When Ag2CdGeTe2Se2 [Fmm2] is calculated with HSE06 hybrid DFT, the calculated minimum direct band gap is 0.48 eV, the calculated band gap with SOC is 0.38 eV and the calculated SOC-corrected minimum direct gap is 0.38 eV. We ran r2SCAN meta-GGA on the (001) surface of tetragonal potassium indium bromide (K₄InBr₅) [#87] (6.5 Å film) and found that its surface electron affinity (EA) is 1.0 eV. We ran r2SCAN+U on CoPd3O6 [Cmmm] and found that its E_hull is 0.0 meV per atom and its theoretical density is 7.20 g/cm³. We ran r2SCAN meta-GGA on cubic ScPdGa₃ intermetallic [#221] and found that its C11 is 168 GPa, its C12 is 81.2 GPa and its C44 is 54.1 GPa. We ran r2SCAN meta-GGA on monoclinic AsClF₆Hg [#5] and found that its occupation n_3p per Cl atom is 5.4, its occupied Cl 3p band centre relative to the VBM is -0.98 eV, its occupation n_2p per F atom is 5.6 and its occupied F 2p band centre relative to the VBM is -2.86 eV. We ran r2SCAN+rVV10 on t-HfO₂(001) on orthorhombic Sr₃GeO(010) and found that its shortest interatomic distance across the interface is 1.97 Å and its interface dipole barrier is 1.21 eV. When tetragonal calcium rhodium aluminum silicide (CaRhAl₄Si₂) [#123] is calculated with PET-OMat-S (machine-learned potential), the VRH shear modulus G is 43.38 GPa, the polycrystalline Young's modulus (Hill) is 111.7 GPa, the elastic tensor component C11 is 137.7 GPa, the elastic tensor component C12 is 53.17 GPa, the elastic tensor component C13 is 63.88 GPa and the elastic tensor component C33 is 153.2 GPa. We ran r2SCAN meta-GGA on tetragonal scandium titanium gallium nitride (Sc₂TiGaN) [#123] and found that its Fermi-level density of states is 0.40 per eV per atom.